| Crystal | Symmetry | Method | Result |
|---|---|---|---|
| NbRhSi | Pnma | HSE06 + SOC | Seebeck coefficient S of the undoped material at 300 K 9 uV/K; Seebeck coefficient S of the undoped material at 600 K 9 uV/K; Seebeck coefficient S of the undoped material at 900 K 8 uV/K |
| Bi2OSe2 | Cmc21 | HSE06 + SOC | Seebeck tensor component S_aa at 600 K without doping -364 uV/K; Seebeck tensor component S_aa at 900 K without doping -285 uV/K; Seebeck coefficient along b at zero doping and T = 600 K -330 uV/K; Seebeck coefficient along b at zero doping and T = 900 K -254 uV/K; undoped thermopower at 600 K with ∇T along c -144 uV/K; undoped thermopower at 900 K with ∇T along c -71 uV/K |